crystal	symmetry	system	theory	remark	result
MgF2(100) on LaGaO3(100)	-	-	r2SCAN+rVV10	-	work of separation per unit area 1.65 J/m²; d_min (film–substrate) 1.95 angstrom; potential step due to the interface dipole 1.34 eV
Zr2PdSb3	P-4m2, No. 115	-	DFT (r2SCAN)	-	lowest Γ-point phonon frequency excluding acoustic modes (imaginary reported as negative) 60.69 cm-1
Sr2HCl2F	P-4m2, No. 115	-	DFT (r2SCAN)	-	formation energy from the elements -2.71 eV atom⁻¹
Bi2MgHfO6	P2_1/c, No. 14	-	DFT (r2SCAN)	-	electron band mass 0.71 m_0
Y2Zn15Ga2	R-3m, No. 166	-	DFT (r2SCAN)	-	ρλ figure of merit along the worst transport axis 21.6 ×10⁻¹⁶ Ω m²
AuSnBi	F-43m, No. 216	-	hybrid DFT (HSE06)	doubtful	mean density of states in a window of roughly ±0.2 eV centred on EF 0.336 states/eV per atom
LiScNiSi	F-43m, No. 216	-	DFT (PBEsol)	-	lowest Γ-point phonon frequency excluding acoustic modes (imaginary reported as negative) 218.3 cm-1
LiSr2SiO4F	P21/m	-	DFT (r2SCAN)	-	volume per atom 12.6 Å^3/atom
PbCrF4	C2/m, No. 12	-	DFT (PBEsol)	-	volume per atom 15.5 Å^3/atom
HgZn3O4	Pmn2_1, No. 31	electrons	HSE06+SOC	-	S at carrier concentration 1e+18 cm⁻³ and T = 600 K -373 μV K⁻¹; S at carrier concentration 1e+19 cm⁻³ and T = 600 K -187 μV K⁻¹; S at carrier concentration 1e+20 cm⁻³ and T = 600 K -62 μV K⁻¹
BeGeN2	Pna2_1, No. 33	lithium-for-beryllium substitution (Li_Be)	r2SCAN with HSE06 band edges	further charges may be stable	no. of unpaired electrons for defect charge 0 1; no. of unpaired electrons for defect charge -1 0.00
Ba3Mg2Cu2P4	P-3m1	electrons	r2SCAN+SOC	The undoped crystal's own electrons and holes change the coefficient by 10 μV/K or more up to 10¹⁸ per cm³ at 300 K, up to 10¹⁹ at 600 K and up to 10²⁰ at 900 K, and the second set's often at heavier doping and lower temperature too. Those values, of which some even have their sign reversed, hang on the gap, and on giving electrons and holes the same relaxation time. r2SCAN usually makes a gap too narrow. HSE06 gives these bands a gap of 0.72 eV	maximum S²σ/τ at 600 K for abs(S) ≥ 100 μV/K 22 ×10¹⁰ W/(m K² s)
Ca2Mg2CuP3	P6_3/mmc, No. 194	-	DFT (r2SCAN)	-	absolute value of the nuclear quadrupole coupling constant of magnesium 2.88 MHz; highest zero-field quadrupole resonance frequency of the Mg nuclei 0.863 MHz; electric field gradient (EFG) Vzz at copper nuclei 9.09 ×10²¹ V/m²; ηQ(Cu) 0.00; absolute value of the nuclear quadrupole coupling constant of copper 48.4 MHz; highest zero-field quadrupole resonance frequency of the Cu nuclei 24.2 MHz
Ce4B4I5	C2/m, No. 12	-	r2SCAN+rVV10	-	electron band mass 0.27 m_0
Ag2Cd3P10	R3m, No. 160	oxygen-for-phosphorus substitution (O_P), Wyckoff position 9b at (0.18, 0.82, 0.24), most favourable chemical potential limit for the defect	r2SCAN with HSE06 band edges	further charges may be stable	energy of formation for net charge +1 with the electron chemical potential at the VBM 1.33 eV; energy of formation for net charge 0 with the electron chemical potential at the VBM 2.15 eV; energy of formation for net charge -1 with the electron chemical potential at the VBM 2.96 eV
Sb3AsS6	-	sheet	rev-vdW-DF2	doubtful	ionization potential 5.58 eV